DFT results

According to r2SCAN+rVV10 with HSE06 band edges, F on Te's site in YAgTe2 (P-421m) (remark: further charges may be stable) has a zero phonon line (hole capture at charge -1) of 1.19 eV, a relaxation energy (hole capture at charge -1) of 0.38 eV, a mean phonon energy (hole capture at charge -1) of 18 meV, a lower bound on the Huang Rhys factor (hole capture at charge -1) of 20.6, a classical barrier to nonradiative capture (hole capture at charge -1) of 0.44 eV and an emission peak if radiative (hole capture at charge -1) of 0.81 eV.